DFT (PBE) predicts that CaLaSbBr2 (P21/m) has a magnetic moment of 0.00 μB/formula unit.